Calculated properties

According to r²SCAN, Y5Te (space group P4/mmm) has a shear modulus of 27.6 GPa, a Young's modulus E of 69.3 GPa, a Poisson's ratio of 0.26, a crystal density of 5.09 g/cm^3, a bulk modulus −V(∂P/∂V) of 46.3 GPa and a universal elastic anisotropy (A_U) of 1.6.